Computed values

RPA, on RPBE's structures predicts that the (010) surface of Mo5ReAsTe7 (space group P1) (sites: 1) has an adsorption energy of H in the RPA of -0.32 eV, an adsorption energy of Cl in the RPA of -0.89 eV and an adsorption energy of H less that of Cl in the RPA of 0.57 eV.
RPA, on RPBE's structures gives a (10-11) slab of Pd4Sb7P (space group R3, rhombohedral) (sites: 2) an adsorption energy of H in the RPA of 0.01 eV, an adsorption energy of CO in the RPA of -0.12 eV and an adsorption energy of H less that of CO in the RPA of 0.12 eV.
RPA, on RPBE's structures predicts that a (011) slab of NaZnGe (space group Imm2, orthorhombic) (sites: 1) (remark: relaxed again to a volume 11% larger than its try's) has an adsorption energy of H in the RPA of -0.39 eV.